Calculated properties

Calculations on C16H15FO4 (space group P-1) with r2SCAN+rVV10 shifted to the HSE06 gap yield an onset of direct absorption at 1 per μm of 3.42 eV, a computed onset above band gap of 0.10 eV, an onset of direct absorption at 10 per μm of 3.45 eV, a direct absorption at 589 nm of 0.00 per μm and an efficiency of an ideal solar cell 0.5 μm thick by direct absorption of 1.6 %. With r²SCAN, we obtain for Fe1 Sc4 Zn1 (space group C2/c) a states at the Fermi level of 0.70 per eV per atom.